r2SCAN predicts that monoclinic CaNi8Zn14 [C2/m] has an energy of formation of -0.17 eV/atom.
PBEsol gives a (001)-oriented slab of Au3Cu2 (thickness ≈ 13 Å, indexed as {111} in the underlying tetragonal cell) (remark: doubtful) a density of states within about 0.2 eV of the Fermi level of 0.316 states/eV per atom.